Task: estimate the Boltzmann equation in PET-OMat, on a structure that the potential relaxed and DFT didn't result for GaY$_{2}$Te (Cmcm, orthorhombic) (temperature: 300) (remark: without scattering by electrons or spins; metallic, and in good metals electrons carry most of the heat; the lattice part leaves out scattering by electrons, so may be too high).
Answer: lattice thermal conductivity along b at 300 K by the Boltzmann equation in a learned potential 3.49 W/(m K) and lattice thermal conductivity along c at 300 K by the Boltzmann equation in a learned potential 9.21 W/(m K)